Computed values

orthorhombic Hf₂O₉P₂ (Cmce), at T = 300 K; DFT-r2SCAN; cubic force at classical thermal amplitudes (% of harmonic) 12; percent of heat-carrying phonon scattering due to four-phonon processes 13; percentage contribution of tunneling to thermal conductivity 6
rhombohedral PtSi (R3̄m); DFT-r2SCAN; Pt–Si nearest-neighbor distance 2.38 Å
triclinic TiCa₄N₄ (P1̄); PET-OMat-S (machine-learned potential); lowest zone-center optical phonon frequency (negative if imaginary) 86.78 cm^-1
monoclinic La₆Si₂SbTe₃ (C2/m); r2SCAN+rVV10; visible transmittance T_vis at a film thickness of 10 nm 45 %; bandwidth of hyperbolic dispersion 0.00 eV; average interband contribution to Im(ε) in the 800–2500 nm range 5.3
K2S3O6 (Pnma); DFT-r2SCAN; electron effective mass along b 2.4 m_e; electron effective mass along [100] 14 m_e; effective electron mass in the c direction 14 m_e
monoclinic GaTlCdSe₂Te₂ (C2); DFT (LDA) (remark: doubtful: it includes the strain energy of another functional's geometry); ΔHf -0.3 eV/atom
ZnSb2 (P41212), temperature: 600, bands: hse06, doping: 19; r2SCAN's bands fitted to HSE06's (with spin-orbit coupling); HSE06+SOC band gap of the bands used (negative for band overlap) 1.20 eV
orthorhombic IrY₄Se₃ (Cmmm); DFT-r2SCAN; orbital-resolved DOS at EF for Y 4d (eV⁻¹ per Y atom) 0.56; orbital-resolved DOS at EF for Ir 5d (eV⁻¹ per Ir atom) 0.14; orbital-resolved DOS at EF for Se 4p (eV⁻¹ per Se atom) 0.068
orthorhombic Al₂Ga₂Sb₂O₉ (Pbam); r2SCAN shifted to the HSE06 gap; refractive index in the long-wavelength limit 1.95; ε∞ 3.80; refractive index at 589 nm 1.99; static electronic birefringence 0.021; Δn at 589 nm 0.026; Abbe number 30
tetragonal Cu₂InYO₂Se₂ (P4mm); DFT-r2SCAN; ρ_calc 6.627 g/cm^3; mean NN distance 2.348 Å; unit-cell edge length a 3.859 Å; c-axis lattice parameter 8.761 Å; mean bond length between the In site and its 4 nearest neighbours 2.192 Å
monoclinic TaAgSrS₄ (P2₁/m); HISS+SOC; calculated direct gap Eg,dir 3.602 eV
Y2Ag3SnTe6 (C2/m), 119Sn Mössbauer spectrum; r2SCAN+rVV10; δ(Sn) relative to CaSnO₃ or SnO₂ 2.93 mm/s; nuclear quadrupole splitting of Sn -0.41 mm/s; principal EFG component Vzz at the Sn site 4.92 ×10²¹ V/m²; η of the EFG at Sn 0.23
Tl4AlF7 (C2/m); r2SCAN+rVV10; ΔHf -2.6 eV/atom
tetragonal AgPt₂PdB (P4/mmm); DFT-r2SCAN; N(EF) including spin-orbit coupling 0.10 per eV per atom
tetragonal Au₃Mn (I4/mmm), (100) face, 6.0 Å thick layer; DFT (LDA); net magnetization 1.1 Bohr magnetons per atom
Cs2SeO3 (P-3m1); DFT-r2SCAN; V/N 25 Å3/atom
tetragonal PdCa₂Si₂ (P4/mbm); DFT-r2SCAN; reflectivity (450 nm) 59 %; reflectivity (550 nm) 51 %; reflectivity (633 nm) 47 %; reflectivity (650 nm) 47 %
tetragonal CuAg₂PS₄ (I4̄), CB electrons; HSE06 + SOC; maximum power factor per unit relaxation time (PF/τ) at 300 K 6.2 ×10¹⁰ W/(m K² s); maximum power factor per unit relaxation time (PF/τ) at 600 K 21 ×10¹⁰ W/(m K² s); maximum power factor per unit relaxation time (PF/τ) at 900 K 38 ×10¹⁰ W/(m K² s)
monoclinic CrAuTe₂ (Cm), keeping the AgCrTe₂ lattice; DFT-r2SCAN; calculated E_gap 0.0 eV
monoclinic Ga₂Se₅ (C2); r2SCAN+rVV10; energy above the lowest-energy combination of other phases 29 meV per atom
elpasolite-type GaK₂NaF₆ (Fm3̄m); PET-MAD-S 1.6 (machine-learned potential); V/N 14 Å3/atom
cubic PuSr₆O₈ (Fm3̄m); r2SCAN+U; V/N 18 Å3/atom
monoclinic Sr₆PN (C2/m); r2SCAN+rVV10; η of the EFG at P 0.60; η of the EFG at N 0.61
hexagonal InAgSc (P6₃/mmc); DFT-r2SCAN; ρλ product along the least favorable axis 18.1 ×10⁻¹⁶ Ω m²; spin polarization P of the electric current 0.0 %
monoclinic BiPd₄InSb₂ (Cm), atomic ordering with Imm2 symmetry; DFT-HSE06; DOS near EF (about ±0.4 eV) 0.348 states/eV per atom
BaMn2P2 (I4/mmm); PBE+D3; polycrystalline shear modulus G 52.2 GPa; polycrystalline elastic modulus E 132 GPa; isotropic transverse contraction ratio 0.264; C11 152 GPa; C12 77.4 GPa; C13 66.1 GPa
BaMg2Ga2N4 (Cm); DFT-r2SCAN; effective hole mass along a direction tilted 18° from the c axis 2.0 m_e; effective mass of holes at 18° to the bc-plane normal 2.1 m_e; b-axis hole effective mass 2.7 m_e
tetragonal PbS₂ (I4/mcm); HSE06 + SOC; conductivity-to-relaxation-time ratio (undoped, a direction, 300 K) 0.0086 ×10¹⁸ per Ω m s; conductivity-to-relaxation-time ratio (undoped, a direction, 600 K) 0.26 ×10¹⁸ per Ω m s; conductivity-to-relaxation-time ratio (undoped, a direction, 900 K) 0.99 ×10¹⁸ per Ω m s; relaxation-time-normalized electrical conductivity of the undoped crystal parallel to the c axis at 300 K 0.011 ×10¹⁸ per Ω m s; relaxation-time-normalized electrical conductivity of the undoped crystal parallel to the c axis at 600 K 0.33 ×10¹⁸ per Ω m s; relaxation-time-normalized electrical conductivity of the undoped crystal parallel to the c axis at 900 K 1.3 ×10¹⁸ per Ω m s
SrIrO4 (P2/c); DFT-r2SCAN; maximum local magnetic moment 0.86 μB; saturation magnetization 0.00 T; energy of the lowest non-ferromagnetic order relative to the ferromagnetic state -232 meV per magnetic atom
sulvanite NbCu₃S₄ (P4̄3m); DFT-r2SCAN; compression modulus 43 GPa
orthorhombic MoIn₃O₆ (Ibca); r2SCAN+U; compression modulus 172 GPa
tetragonal FeMn₂Ge₅ (P4̄n2); DFT-r2SCAN; spin polarization of the density of states at the Fermi level -51 %